{"compound": "WCu8", "space_group": "I4/mmm", "method": "PBEsol", "frequency of the lowest Γ-point optical mode (negative values denote imaginary frequencies) [cm-1]": -62.43}
{"compound": "Na2VI3F", "space_group": "Immm", "method": "PET-OMat-S (machine-learned potential)", "frequency of the lowest Γ-point optical mode (negative values denote imaginary frequencies) [cm-1]": -48.45}